First-principles data

When Pu₂Ba₃O₇(100) surface (Cmc2₁) (slab: large) is calculated with the study of adsorption in HSE06 (starting from r²SCAN+rVV10's structures), the HSE06 adsorption energy of CO is -0.90 eV. We ran the study of adsorption in HSE06 (starting from r²SCAN's structures) on the (110) surface of Hf4CN (Imma) and found that its HSE06 adsorption energy of CO is -4.208 eV.